DFT results

With r2SCAN+rVV10, we obtain for MgZrSe3 (P2_1/m, monoclinic) (evaluated at temperature T = 600 K) a phonon frequency below which 50% of the heat is carried of 41 cm-1 and a phonon frequency below which 90% of the heat is carried of 115 cm-1.
Calculations on Sr4Se3S (R-3m, rhombohedral) (evaluated at temperature T = 300 K) with r2SCAN+rVV10 yield a phonon frequency below which 50% of the heat is carried of 69 cm-1 and a phonon frequency below which 90% of the heat is carried of 118 cm-1.